Au2HPS4 (space group P1, #1), under biaxial strain of +1% in the (001) plane by HSE06 → calculated minimum vertical band gap 3.224 eV
Cs2HfF4Br2 (space group C2/m, #12), under biaxial strain of +3% in the (001) plane by HSE06 → calculated minimum vertical band gap 6.265 eV